Mn7CrO16 [#10]
functional: r²SCAN+U
elastic modulus c46: 0.7 GPa

Ag4Ni2F9 [#15]
functional: r²SCAN+U
remark: elastically unstable
elastic modulus c46: 6.7 GPa

V9Mo2 [C2/m]
functional: r²SCAN
elastic modulus c11: 239 GPa
elastic modulus c12: 176 GPa
elastic modulus c13: 179 GPa
elastic modulus c22: 253 GPa
elastic modulus c23: 167 GPa
elastic modulus c33: 237 GPa

NaBrO2·3H2O [#2]
functional: r²SCAN+rVV10
elastic modulus c44: 12.2 GPa
elastic modulus c55: 9.4 GPa
elastic modulus c66: 11.4 GPa
elastic modulus c14: -0.5 GPa
elastic modulus c15: 2.6 GPa
elastic modulus c16: 2.4 GPa

CaPd4 [#87]
functional: r²SCAN
elastic modulus c16: -24.1 GPa

Y4BiAs2Se [#10]
functional: r²SCAN+rVV10
elastic modulus c11: 142 GPa
elastic modulus c12: 38.1 GPa
elastic modulus c13: 51.8 GPa
elastic modulus c22: 142 GPa
elastic modulus c23: 52.3 GPa
elastic modulus c33: 126 GPa

barium gallate [#9]
functional: r²SCAN
elastic modulus c46: -4.8 GPa

Ba2HoCu3O6 [#123]
functional: r²SCAN
elastic modulus c11: 242 GPa
elastic modulus c12: 113 GPa
elastic modulus c13: 53.6 GPa
elastic modulus c33: 120 GPa
elastic modulus c44: 27.3 GPa
elastic modulus c66: 88.2 GPa

MgSc2MoO6 [P1]
functional: r²SCAN+U
elastic modulus c24: -3.1 GPa
elastic modulus c25: 5.1 GPa
elastic modulus c26: -0.3 GPa
elastic modulus c34: 0.5 GPa
elastic modulus c35: -3.1 GPa
elastic modulus c36: 0.0 GPa

MgW4O12 [P1]
functional: r²SCAN+U
elastic modulus c11: 185 GPa
elastic modulus c12: 63.0 GPa
elastic modulus c13: 14.3 GPa
elastic modulus c22: 208 GPa
elastic modulus c23: 57.2 GPa
elastic modulus c33: 333 GPa

Ca6AlSb2 [#189]
functional: r²SCAN+rVV10
elastic modulus c11: 59.3 GPa
elastic modulus c12: 34.3 GPa
elastic modulus c13: 20.8 GPa
elastic modulus c33: 62.1 GPa
elastic modulus c44: 30.4 GPa

TaSbF10 [P-1]
functional: r²SCAN+rVV10
elastic modulus c44: 9.8 GPa
elastic modulus c55: 12.5 GPa
elastic modulus c66: 10.7 GPa
elastic modulus c14: 2.0 GPa
elastic modulus c15: 0.1 GPa
elastic modulus c16: -0.7 GPa

Mn3B7O13F [R3c]
functional: r²SCAN+U and HSE06
elastic modulus c11: 282 GPa
elastic modulus c12: 101 GPa
elastic modulus c13: 78.9 GPa
elastic modulus c33: 199 GPa
elastic modulus c44: 82.7 GPa
elastic modulus c14: -11.0 GPa

SrCaY2Se4 [#10]
functional: r²SCAN+rVV10
elastic modulus c11: 119 GPa
elastic modulus c12: 32.5 GPa
elastic modulus c13: 47.6 GPa
elastic modulus c22: 120 GPa
elastic modulus c23: 48.2 GPa
elastic modulus c33: 105 GPa

BaAgZnF6 [#5]
functional: r²SCAN and HSE06
elastic modulus c46: -7.1 GPa

Hf7N8 [#2]
functional: r²SCAN
elastic modulus c24: 10.7 GPa
elastic modulus c25: -15.0 GPa
elastic modulus c26: -28.4 GPa
elastic modulus c34: -22.2 GPa
elastic modulus c35: -13.1 GPa
elastic modulus c36: 18.5 GPa

Ag2Cr3TaS8 [P2221]
functional: r²SCAN
elastic modulus c11: 118 GPa
elastic modulus c12: 70.8 GPa
elastic modulus c13: 54.6 GPa
elastic modulus c22: 107 GPa
elastic modulus c23: 66.4 GPa
elastic modulus c33: 123 GPa

Pd4Ga3 [#148]
functional: r²SCAN
elastic modulus c11: 225 GPa
elastic modulus c12: 130 GPa
elastic modulus c13: 102 GPa
elastic modulus c33: 231 GPa
elastic modulus c44: 21.8 GPa
elastic modulus c14: -2.1 GPa

Ca2CuIn3 [#8]
functional: r²SCAN
elastic modulus c11: 81.8 GPa
elastic modulus c12: 30.2 GPa
elastic modulus c13: 29.0 GPa
elastic modulus c22: 100 GPa
elastic modulus c23: 39.0 GPa
elastic modulus c33: 76.2 GPa

silver hexafluoroarsenate(V) [#148]
functional: r²SCAN
elastic modulus c11: 27.2 GPa
elastic modulus c12: 8.8 GPa
elastic modulus c13: 12.4 GPa
elastic modulus c33: 27.4 GPa
elastic modulus c44: 12.0 GPa
elastic modulus c14: -5.6 GPa

Ba2MgIn3 [Cm]
functional: r²SCAN
elastic modulus c11: 61.6 GPa
elastic modulus c12: 17.2 GPa
elastic modulus c13: 14.2 GPa
elastic modulus c22: 66.3 GPa
elastic modulus c23: 18.7 GPa
elastic modulus c33: 57.8 GPa

V2O3F [Imma]
functional: r²SCAN+U
elastic modulus c44: 43.1 GPa
elastic modulus c55: 100 GPa
elastic modulus c66: 94.3 GPa

Ca2MnAlO6 [P21/c]
functional: r²SCAN+U
elastic modulus c11: 320 GPa
elastic modulus c12: 126 GPa
elastic modulus c13: 126 GPa
elastic modulus c22: 308 GPa
elastic modulus c23: 115 GPa
elastic modulus c33: 322 GPa

Gd(SeO3)Cl [Pnma]
functional: r²SCAN
elastic modulus c11: 34.4 GPa
elastic modulus c12: 11.2 GPa
elastic modulus c13: 36.8 GPa
elastic modulus c22: 159 GPa
elastic modulus c23: 25.7 GPa
elastic modulus c33: 109 GPa

TiNiAu [#107]
functional: r²SCAN
elastic modulus c11: 223 GPa
elastic modulus c12: 174 GPa
elastic modulus c13: 141 GPa
elastic modulus c33: 276 GPa
elastic modulus c44: 78.4 GPa
elastic modulus c66: 121 GPa

Ca2CoWO6 [#146]
functional: r²SCAN+U
elastic modulus c15: -2.0 GPa

CoRuF6 [#1]
functional: r²SCAN+U
elastic modulus c44: 21.3 GPa
elastic modulus c55: 41.2 GPa
elastic modulus c66: 49.3 GPa
elastic modulus c14: -2.6 GPa
elastic modulus c15: 1.6 GPa
elastic modulus c16: -4.7 GPa

Ba4GeAs4 [P42/nmc]
functional: r²SCAN+rVV10
elastic modulus c11: 64.3 GPa
elastic modulus c12: 36.3 GPa
elastic modulus c13: 20.1 GPa
elastic modulus c33: 78.2 GPa
elastic modulus c44: 16.5 GPa
elastic modulus c66: 34.3 GPa

BaGa2Se4 [#97]
functional: r²SCAN+rVV10
elastic modulus c11: 51.9 GPa
elastic modulus c12: 19.8 GPa
elastic modulus c13: 18.7 GPa
elastic modulus c33: 87.0 GPa
elastic modulus c44: 20.7 GPa
elastic modulus c66: 15.5 GPa

Pd12In3Bi [#123]
functional: r²SCAN
elastic modulus c11: 183 GPa
elastic modulus c12: 148 GPa
elastic modulus c13: 140 GPa
elastic modulus c33: 185 GPa
elastic modulus c44: 65.5 GPa
elastic modulus c66: 66.7 GPa

HfFeIrGa [#216]
functional: r²SCAN
elastic modulus c11: 300 GPa
elastic modulus c12: 133 GPa
elastic modulus c44: 113 GPa

ZnMnSiO4 [#63]
functional: r²SCAN+U
elastic modulus c44: 52.5 GPa
elastic modulus c55: 35.5 GPa
elastic modulus c66: 45.0 GPa